Simulation summary

r2SCAN+rVV10 gives R-3m B13C2(0001) on top of C2/c CaAl4O7(110) a shortest film–substrate distance of 1.39 Å and an interface dipole Δ of 2.26 eV.